DFT results

When non-crystalline Ge0.38Sb0.26Se0.36 is calculated with r²SCAN+rVV10 (remark: a learned potential made the glass; its conductivities tend to be high), the minimum thermal conductivity at 300 K (Cahill-Pohl model) is 0.35 W/mK, the Cahill-Pohl minimum thermal conductivity at high temperature is 0.36 W/mK, the speed of sound (longitudinal) is 2.82 km/s and the transverse speed of sound is 1.57 km/s. When Cu2YbSr2O4Cl2 (space group I4/mmm, #139) is calculated with r²SCAN+U, the formation energy from the elements is -2.3 eV atom⁻¹. When B33 PtZr is calculated with r2SCAN, the calculated Eg is 0.0 eV. As measured, PtZr (Cmcm) has a band gap of 0 eV (a metal, no gap). We ran HSE06 on the C_O–S_O complex in monoclinic hafnium oxide (remark: C_O–S_O(+6) may not be converged; a level of C_O–S_O may be missing) and found that its metastable trap level Et − Ev (6+/7+) is 0.07 eV, its metastable trap depth Ec − Et (6+/7+) is 5.62 eV, its metastable trap level Et − Ev (5+/6+) is 2.90 eV and its metastable trap depth Ec − Et (5+/6+) is 2.79 eV. When the La 3d core level of La2NiO4 (space group I4/mmm) (reference: fcc lanthanum, in space group 225) is calculated with r2SCAN, the initial-state contribution to the binding energy shift is -1.29 eV. We ran HSE06 on monoclinic barium iridate (space group C2/m, #12) and found that its magnitude of the largest Ir magnetic moment within atomic spheres is 0.49 Bohr magnetons and its magnitude of the largest O magnetic moment within atomic spheres is 0.15 Bohr magnetons. When interstitial palladium diffusion in rutile germanium dioxide (neutral) is calculated with r2SCAN, the migration energy along [0 0 1] is 0.18 eV and the three-dimensional diffusion barrier (upper limit) is 1.72 eV. When Na2SrZnAs2 (space group Pmc21) is calculated with r²SCAN with spin–orbit coupling, the depth of the split-off band below the valence-band maximum is 0.24 eV, the energy separation of the spin-split valence bands is 0.00 meV, the linear-in-k valence-band spin-splitting parameter is 0.09 eV Å, the magnitude of the conduction-band spin splitting is 0.00 meV and the conduction band spin splitting parameter αc is 0.24 eV Å. We ran r²SCAN+rVV10 on C16H14Cl2O2 (space group P-1, #2) and found that its nearest-neighbour bond length d(C–H) is 1.08 angstrom, its distance between nearest carbon atoms is 1.39 angstrom, its nearest-neighbour bond length d(C–O) is 1.41 angstrom and its nearest-neighbour bond length d(C–Cl) is 1.74 angstrom. When C40 VSi2 (space group P6222) (+2.25% shear strain between [11-20] and [1-100]) is calculated with r2SCAN, the average nearest-neighbor distance is 2.470 angstrom, the shortest V–neighbor distance in the first coordination shell is 2.487 angstrom and the first-shell V bond distance (max.) is 2.680 angstrom. When a vanadium-for-hafnium substitution in SnHfSi2O7 (space group C2, #5) is calculated with r²SCAN with HSE06 band edges, the number of unpaired electrons (q = +1) is 2, the number of unpaired electrons (q = 0) is 1, the number of unpaired electrons (q = -1) is 2 and the number of unpaired electrons (q = -2) is 3. We ran r2SCAN on Au2Pd2V (space group I4/mmm, #139) and found that its V-projected spin moment magnitude from a calculation with spin-orbit coupling is 1.68 Bohr magnetons. We ran r²SCAN+rVV10 with HSE06 band edges on monolayer HfNI stacked on monolayer MoTeSe (remark: this method failed a lab check: barrier for holes) and found that its band offset VBM(MoTeSe) − VBM(HfNI) is -0.497 eV. We ran r²SCAN+rVV10 on ZnHgTe2 (space group P-4m2, #115) and found that its single-axis rms displacement u_rms (Hg, 0 K) is 0.046 angstrom, its single-axis rms displacement u_rms (Zn, 0 K) is 0.052 angstrom and its single-axis rms displacement u_rms (Te, 0 K) is 0.041 angstrom. We ran r2SCAN on V2TiP (space group Cmcm, #63) and found that its mean imaginary part of the interband dielectric function from 800 to 2500 nm is 38. We ran OFR2 on In3Au4Sb3 (space group P3m1, #156) (-1% equibiaxial strain in (0001)) and found that its N(E) within ~0.2 eV of EF is 0.370 states/eV per atom. When Sn3GaIr2Sr2 (space group Cm, #8) is calculated with r2SCAN, the calculated band-gap energy (incl. SOC) is 0.00 eV. We ran HSE06 on ScLaO2Se (space group Cmcm, #63) (+2.4% [100] uniaxial strain) and found that its calculated Eg is 3.0 eV. When F vacancy in ZrSnF6 (space group P2/c) (site 4g at 0.11 0.2 0.03) is calculated with HSE06 (remark: further charges may be stable), the trap level Et − Ev (-/+) is 4.04 eV and the trap depth Ec − Et (-/+) is 0.99 eV. We ran r2SCAN on Y2Ti3B2 (space group P2/m) and found that its crystal density is 4.52 g cm⁻³, its decomposition energy (negative if stable) is 59 meV per atom, its cohesive energy per atom is 5.40 eV atom⁻¹ and its N(EF) is 0.72 per eV per atom. When BiCu6O8Br (space group Fm-3m) is calculated with r²SCAN+U, the nearest-neighbour bond length d(Cu–O) is 1.93 angstrom, the nearest-neighbour bond length d(Bi–O) is 2.26 angstrom and the nearest-neighbour bond length d(Cu–Br) is 3.27 angstrom. We ran r²SCAN+rVV10 with HSE06 band edges on Zn_In in InMgCuTe3 (space group Cm, #8) (under the most favorable growth conditions for the defect) and found that its ΔHf (EF = E_VBM + Eg/2) is 0.00 eV. When NbRh8 (space group I4/mmm) is calculated with PET-OMat-S (machine-learned potential) (remark: without LO-TO splitting), the highest optical phonon frequency at Γ is 217 1/cm. When B3 beryllium telluride (+0.5% equibiaxial strain in (111)) is calculated with r2SCAN, the E_strained − E_unstrained is 0.497 meV per atom and the average in-plane normal stress (+ tensile, − compressive) is 0.712 GPa.